We ran a learned potential, harmonic, on a structure that the potential relaxed and DFT didn't on ZrAl3ZnN5 (R3m, no. 160) and found that its lowest zone-center optical phonon frequency (MLIP, imaginary shown as negative) is 49 cm⁻¹, its ω_max(Γ) (MLIP, no LO-TO splitting) is 906 cm⁻¹, its lowest cell-doubling zone-boundary phonon frequency (MLIP, imaginary modes shown as negative) is 29 cm⁻¹, its imaginary soft-mode frequency from an ML potential (most negative value, 0 if none) is 0 cm⁻¹, its phonon ω_max (MLIP) is 910 cm⁻¹ and its average vibrational frequency calculated with a machine-learned force field is 456 cm⁻¹.
We ran r2SCAN+rVV10 on ZrVF6 (Fm-3m) and found that its magnetization M is 0.00 μB per atom.
When CaSnO3 (Pnma) is calculated with DFT-PBE, the magnetization M is 0.00 μB per atom.
We ran DFT-PBEsol on Al2PAs (R-3m) and found that its lattice constant a is 3.606 Å, its c is 18.14 Å, its D_calc is 3.898 g/cm³ and its average nearest-neighbour interatomic distance is 2.548 Å.
When HfTaC2 (P-3m1, no. 164) is calculated with DFT-PBEsol, the bulk modulus is 269 GPa.
When Ta2VN3 (P-6) is calculated with DFT-r2SCAN, the Hill-averaged shear modulus GH is 180.5 GPa, the E_Hill is 450.7 GPa, the elastic stiffness constant C11 is 527.4 GPa, the elastic stiffness constant C12 is 218.7 GPa, the elastic stiffness constant C13 is 134.2 GPa and the elastic stiffness constant C33 is 660.4 GPa.
We ran DFT-r2SCAN on ReMo2V (Immm, no. 71) and found that its modulus of rigidity (G) is 139 GPa and its elastic modulus is 359 GPa.
We ran DFT-r2SCAN on SrTeO3 (R3c, no. 161) and found that its D_calc is 4.94 g/cm³, its energy relative to the most stable decomposition products is 85 meV atom⁻¹ and its cohesion energy is 4.54 eV per atom. In the lab, SrTeO3 (phase not stated) shows a density of 4.82 g/cm³.